Task: estimate the r2SCAN result for antiperovskite Mn3PdN (space group Pm-3m).
Answer: colour CIELAB (L*) 73, colour CIELAB (a*) -1, colour CIELAB (b*) 5 and colour CIELAB (C*) 5

Task: estimate the HSEsol+SOC result for MoRuSi (space group Pnma).
Answer: theoretical band gap 0.00 eV

Q: What does r2SCAN give for ordered Hg$_{0.5}$Zn$_{0.5}$S (space group Pmn2$_1$, no. 31)?
A: The highest polar longitudinal frequency is 326 cm-1.

Q: What does r²SCAN+rVV10 give for Fm-3m YSe (100) with a Pnma SrRuO$_3$ (010) overlayer?
A: The work of separation is 4.76 J/m², the shortest distance across is 2.14 Å and the contact potential is 2.27 eV.